First-principles data

According to r²SCAN, SnSc3Ag3Se8 (space group R-3m) has a mean Bader charge (Ag) of 0.46 e, a mean Bader charge (Sc) of 1.81 e, a mean Bader charge (Sn) of 1.39 e and a mean Bader charge (Se) of -1.02 e.
At the r²SCAN level, AgBiSe2O8 (space group I-4) shows a static dielectric constant of 30.3.
According to r²SCAN, Al3Cu2 (space group P-3m1) has a vibrational free energy (50 K) of 41 meV/atom, a vibrational free energy (100 K) of 39 meV/atom, a vibrational free energy (200 K) of 25 meV/atom, a vibrational free energy (298 K) of 2 meV/atom, a vibrational free energy (600 K) of -111 meV/atom and a vibrational free energy (1000 K) of -320 meV/atom.
At the r²SCAN+rVV10 level, ZnK3CsSb2 (space group P63/mmc) shows an electron density of states mass of 0.43 m_e, an effective density of conduction states at 300 K of 7.2e+18 per cm³, a distance to the next conduction band of 0.38 eV, a hole mass of 1.5 m_e, a hole density of states mass of 4.0 m_e and an effective density of valence states at 300 K of 2e+20 per cm³.
According to r²SCAN with HSE06 band edges, Au3Cu/3C-SiC(100) (remark: this method failed its lab check) has an electron barrier of 0.26 eV and a hole barrier of 1.97 eV.
At the r²SCAN level, Au6Ag6Sr (space group Immm) shows a colour CIELAB (L*) of 88, a colour CIELAB (a*) of -1, a colour CIELAB (b*) of 17 and a colour CIELAB (C*) of 17.
At the HSE12s level, N_{C} (site 1 of 2) in Zr5C4O (space group C2/m) (1/12 substitution) shows a density of states within about 0.4 eV of the Fermi level of 0.243 states/eV per atom.
At the r²SCAN+rVV10 level, YS2H2Cl (space group P21/m) shows a field gradient Vzz (Y) of 2.84 ×10²¹ V/m², a field gradient's asymmetry (Y) of 0.76, a field gradient Vzz (Cl) of -6.80 ×10²¹ V/m², a field gradient's asymmetry (Cl) of 0.11, a quadrupole coupling size (Cl) of 13.4 MHz and a highest NQR line (Cl) of 6.73 MHz.